First-principles data

Compound	Symmetry	System	Theory	Remark	Result	experiment
rhombohedral InUI6	R-3	-	r2SCAN+U shifted to the HSE06 gap	-	refractive index at long wavelengths 2.44; electronic permittivity 5.95; refractive index at 589 nm 2.44; birefringence at long wavelengths 0.066; birefringence at 589 nm 0.035; onset of direct absorption at 1 per μm 1.10 eV	-
trigonal Bi2In2Ga3SnO11	P3m1	-	r²SCAN	-	bulk modulus 159 GPa	-
amorphous O60In40	-	Mo_{In}, ⟨…⟩ over sites	r²SCAN	the same calculation in HSE06 failed its lab check; a learned potential made the glass	transition level above valence band (+3/+2) 1.34 eV	-
triclinic MgH10As4O16	P-1	-	r2SCAN+SOC	-	valence spin splitting 0.00 meV; valence spin splitting coefficient α 0.00 eV Å; conduction spin splitting 0.00 meV; conduction spin splitting coefficient α 0.00 eV Å	-
cubic SrO	F-43m	at the lattice parameters of BaO	DD-r2SCANH	-	computed smallest direct gap 5.346 eV	unstrained SrO (NaCl structure, Fm-3m): smallest direct gap = 5.79 eV (2 K, at X)
hexagonal Zr5RhSb3	P6_3/mcm	-	r²SCAN	-	volume 21.2 Å³ per atom	-
Sr3Ga2P4	C2/c	Li on Sr's site, site 4e at 0 0.1 0.25	DD-RSH-CAM	-	transition level above valence band (+1/-1) 0.42 eV; transition level below conduction band (+1/-1) 1.53 eV	-
orthorhombic Ho2FeC4	Ibam	-	r²SCAN	-	mean Bader charge (Ho) 1.83 e; mean Bader charge (Fe) 0.62 e; mean Bader charge (C) -1.07 e	-
tetragonal SrNiAl4Si2	P4/mmm	-	r²SCAN	-	field gradient Vzz (Sr) 2.95 ×10²¹ V/m²; field gradient's asymmetry (Sr) 0.00; quadrupole coupling size (Sr) 21.7 MHz; highest NQR line (Sr) 3.62 MHz; field gradient Vzz (Al) 2.54 ×10²¹ V/m²; field gradient's asymmetry (Al) 0.67	-
LuY(BO3)2	P-1	-	r2SCAN0	-	computed band gap 7.97 eV	-
hexagonal La3TiAs5	P6_3/mcm	electrons	r2SCAN+SOC	The undoped crystal's own electrons and holes change the coefficient by 10 μV/K or more up to 10²¹ per cm³ at 300 K, up to 10²¹ at 600 K and up to 10²¹ at 900 K, and the second set's often at heavier doping and lower temperature too. Those values, of which some even have their sign reversed, hang on the overlap, and on giving electrons and holes the same relaxation time. r2SCAN can close a real gap. HSE06 gives these bands no gap	Seebeck coefficient at 600 K (doping 1e+18 per cm³) 22 μV/K; Seebeck coefficient at 600 K (doping 1e+19 per cm³) 22 μV/K; Seebeck coefficient at 600 K (doping 1e+20 per cm³) 22 μV/K; Seebeck coefficient at 600 K (doping 1e+21 per cm³) 21 μV/K	-
monoclinic Na2Ba3Cr4F20	P2_1/c	-	r2SCAN+U	-	other spins edge below the valence band top 2.19 eV; other spins edge above the conduction band bottom 0.95 eV	-
alpha-Hf2O(PO4)2	C2/m	-	GW (G0W0 from r2SCAN)	-	computed least direct gap 8.26 eV; quasiparticle weight at valence top 0.79; quasiparticle weight at conduction bottom 0.83; computed band gap with spin-orbit coupling 8.04 eV; computed least direct gap with spin-orbit coupling 8.24 eV	-
monoclinic CdNiCl4	C2/m	-	r2SCAN+U+rVV10	-	energy above hull 23 meV/atom; density 3.90 g/cm³	-
ZnMnAl4Se8	C2	-	r²SCAN	without LO-TO splitting	highest zone-center phonon frequency 391 cm⁻¹	-
monoclinic Pd3AuZn8	C2/m	-	r²SCAN	-	states at the Fermi level 0.28 per eV per atom	-